At the r²SCAN+U level, cobalt metastannate [R-3, no. 148] shows a mean phonon frequency (Co) of 199 cm-1, a mean phonon frequency (Sn) of 211 cm-1 and a mean phonon frequency (O) of 448 cm-1.
At the r²SCAN+U level, barium iron uranium oxide (Ba<sub>2</sub>FeUO<sub>6</sub>) [Fm-3m, no. 225] shows a bulk over shear modulus of 2.00, a longitudinal sound speed of 5.70 km/s, a transverse sound speed of 3.12 km/s, a mean sound speed of 3.48 km/s, a Debye temperature of 423 K and a minimum lattice thermal conductivity of 1.1 W/(m K).
According to r²SCAN+U, RbK2CrF6 [P2_1/c] has an energy above hull of 26 meV/atom and a density of 3.20 g/cm³.
At the r2SCAN level, intermetallic AgAu<sub>12</sub>Al<sub>6</sub> [R-3, no. 148] shows a nearest neighbours (Au–Al) of 2.52 Å and a nearest neighbours (Ag–Au) of 2.89 Å.